Calculated properties

At the HISS level, Ge2O in P-3m1 shows a volume of the conventional unit cell (Z = 1) of 43.61 Å³.

At the r2SCAN level, CaCoRhSi2 in I-4m2 shows a volume of the conventional unit cell of 157.4 Å³ and a number of atoms in the cell of 10.

According to MACE-MPA-0 (machine-learned potential), Zr2HfSe6 in P-3m1 (remark: doubtful: it relaxed to a cell whose proportions differ from the given one's by over 8%) has a volume of the conventional unit cell (Z = 1) of 212.5 Å³.

At the r2SCAN level, Sn2Ni5Y in Immm shows a volume of the conventional unit cell of 253.1 Å³ and a number of formula units Z of 2.

At the PBE level, alpha-quartz SiO2 in P3121 shows a volume of the conventional unit cell (Z = 3) of 113.1 Å³ and a volume per atom of 12.56 Å³.

At the r²SCAN+D3(BJ) level, PtS2 in P63mc shows a volume of the conventional unit cell (Z = 2) of 114.9 Å³ and a volume per atom of 19.15 Å³.

At the r2SCAN level, SnNa5As3 in P21/c shows a volume of the conventional unit cell of 882.7 Å³ and a number of atoms in the cell of 36.

According to r2SCAN, Nb3WSi3Ge in Pm has a volume of the conventional unit cell of 127.7 Å³ and a number of atoms in the cell of 8.

At the WC level, PdRh3 in Pm-3m shows a volume of the conventional unit cell (Z = 1) of 55.63 Å³.

According to r2SCAN, UScBiO6 in P-31c has a volume of the conventional unit cell of 260.5 Å³, a number of formula units Z of 2 and a volume per atom of 14.47 Å³.

According to r2SCAN, Ti2CaBaO6 in Fm-3m has a volume of the conventional unit cell of 484.9 Å³ and a number of atoms in the cell of 40.

At the HSE06 level, Ba2ZnTeO6 in Fm-3m shows a volume of the conventional unit cell (Z = 4) of 539.6 Å³.